1. intermetallic YSc2MgPd4 (space group R-3m): r2SCAN interband ε2 (3 eV) 5.7, interband ε2 (5 eV) 11
2. intermetallic HfTi2Zn3 (space group P-3m1): r2SCAN interband ε2 (3 eV) 15, interband ε2 (5 eV) 7.7
3. intermetallic Ti3Rh2Pt2 (space group C2/m): r2SCAN interband ε2 (0.5 eV) 55, interband ε2 (0.75 eV) 46, interband ε2 (1 eV) 44, interband ε2 (1.25 eV) 32, interband ε2 (1.5 eV) 27, interband ε2 (2 eV) 27
4. Ca3YS4 (calcium yttrium sulfide) (space group Pmmm): r2SCAN interband ε2 (3 eV) 0.14, interband ε2 (5 eV) 4.2
5. La3Pd4Sb4 (space group Immm): r2SCAN interband ε2 (3 eV) 14, interband ε2 (5 eV) 7.8
6. Pt9Al2Sb (platinum aluminum antimonide) (space group P4/mmm): r2SCAN interband ε2 (3 eV) 20, interband ε2 (5 eV) 7.9
7. In2Nb3S6 (indium niobium sulfide) (space group R32): r²SCAN+rVV10 interband ε2 (3 eV) 13, interband ε2 (5 eV) 13
8. intermetallic Pd3ZnIn2 (space group P4/mmm): r2SCAN interband ε2 (3 eV) 8.5, interband ε2 (5 eV) 6.9
9. intermetallic La2PtSn2 (space group C2/m): r2SCAN interband ε2 (0.5 eV) 41, interband ε2 (0.75 eV) 25, interband ε2 (1 eV) 21, interband ε2 (1.25 eV) 21, interband ε2 (1.5 eV) 19, interband ε2 (2 eV) 19
10. YIn2Bi (space group P4/mmm): r²SCAN+rVV10 interband ε2 (0.5 eV) 95, interband ε2 (0.75 eV) 52, interband ε2 (1 eV) 39, interband ε2 (1.25 eV) 30, interband ε2 (1.5 eV) 29, interband ε2 (2 eV) 21
11. Y3SnSe2 (yttrium tin selenide) (space group C2/c): r²SCAN+rVV10 interband ε2 (3 eV) 8.8, interband ε2 (5 eV) 6.6
12. intermetallic Y2Ru3 (space group Cmce): r2SCAN interband ε2 (3 eV) 21, interband ε2 (5 eV) 7.6
13. Sc2RhIrIn4 (space group Amm2): r2SCAN interband ε2 (0.5 eV) 49, interband ε2 (0.75 eV) 25, interband ε2 (1 eV) 15, interband ε2 (1.25 eV) 17, interband ε2 (1.5 eV) 20, interband ε2 (2 eV) 23
14. CaPd2GaSi (calcium palladium gallium silicide) (space group P4/nmm): r2SCAN interband ε2 (3 eV) 3.6, interband ε2 (5 eV) 5.4
15. Sr2Pd12Si7 (space group P-6): r2SCAN interband ε2 (0.5 eV) 81, interband ε2 (0.75 eV) 56, interband ε2 (1 eV) 46, interband ε2 (1.25 eV) 31, interband ε2 (1.5 eV) 22, interband ε2 (2 eV) 16
16. TaNbInC (tantalum niobium indium carbide) (space group P-6m2): r2SCAN interband ε2 (0.5 eV) 24, interband ε2 (0.75 eV) 24, interband ε2 (1 eV) 37, interband ε2 (1.25 eV) 24, interband ε2 (1.5 eV) 14, interband ε2 (2 eV) 16
17. YMgIr (space group Pnma): r2SCAN interband ε2 (0.5 eV) 42, interband ε2 (0.75 eV) 31, interband ε2 (1 eV) 32, interband ε2 (1.25 eV) 30, interband ε2 (1.5 eV) 32, interband ε2 (2 eV) 21
18. CaLaPt10Sb2 (calcium lanthanum platinum antimonide) (space group R-3): r2SCAN interband ε2 (3 eV) 14, interband ε2 (5 eV) 7.5
19. intermetallic Ti3Mn (space group Immm): r2SCAN interband ε2 (3 eV) 23, interband ε2 (5 eV) 8.4
20. Zr2Ir2Ga (space group C2/c): r2SCAN interband ε2 (3 eV) 18, interband ε2 (5 eV) 10
21. intermetallic LaAgAu4 (space group F-43m): r2SCAN interband ε2 (0.5 eV) 104, interband ε2 (0.75 eV) 54, interband ε2 (1 eV) 21, interband ε2 (1.25 eV) 22, interband ε2 (1.5 eV) 22, interband ε2 (2 eV) 15
22. Ca3Ni4Ge4 (calcium nickel germanide) (space group Immm): r2SCAN interband ε2 (0.5 eV) 79, interband ε2 (0.75 eV) 35, interband ε2 (1 eV) 29, interband ε2 (1.25 eV) 24, interband ε2 (1.5 eV) 16, interband ε2 (2 eV) 10
23. intermetallic Sc3Rh2Ir (space group P-3m1): r2SCAN interband ε2 (0.5 eV) 103, interband ε2 (0.75 eV) 79, interband ε2 (1 eV) 43, interband ε2 (1.25 eV) 27, interband ε2 (1.5 eV) 20, interband ε2 (2 eV) 9.5
24. intermetallic Ag3Au (space group Pmmm): r2SCAN interband ε2 (3 eV) 3.5, interband ε2 (5 eV) 4.3
25. ordered Mg0.5Zn0.5Au (space group Fm-3m): r2SCAN interband ε2 (3 eV) 4.0, interband ε2 (5 eV) 3.4
26. LaIr4In (space group F-43m): r2SCAN interband ε2 (0.5 eV) 131, interband ε2 (0.75 eV) 54, interband ε2 (1 eV) 37, interband ε2 (1.25 eV) 31, interband ε2 (1.5 eV) 31, interband ε2 (2 eV) 40
27. ScRhSi (space group Pnma): r2SCAN interband ε2 (0.5 eV) 29, interband ε2 (0.75 eV) 39, interband ε2 (1 eV) 26, interband ε2 (1.25 eV) 26, interband ε2 (1.5 eV) 18, interband ε2 (2 eV) 17
28. intermetallic Ca3Cu4Zn2 (space group C2/m): r2SCAN interband ε2 (3 eV) 3.9, interband ε2 (5 eV) 4.5
29. Sr2TiRuO6 (strontium titanium ruthenium oxide) (space group P4/mmm): r2SCAN interband ε2 (0.5 eV) 0.52, interband ε2 (0.75 eV) 0.14, interband ε2 (1 eV) 0.05, interband ε2 (1.25 eV) 0.04, interband ε2 (1.5 eV) 0.05, interband ε2 (2 eV) 1.2
30. intermetallic WIrPt (space group Imm2): r2SCAN interband ε2 (3 eV) 34, interband ε2 (5 eV) 11
31. Ba2Zr2O5 (space group P4/mmm): r2SCAN interband ε2 (3 eV) 1.9, interband ε2 (5 eV) 2.7
32. CaRhAl11 (space group C2/m): r2SCAN interband ε2 (0.5 eV) 146, interband ε2 (0.75 eV) 97, interband ε2 (1 eV) 65, interband ε2 (1.25 eV) 51, interband ε2 (1.5 eV) 42, interband ε2 (2 eV) 30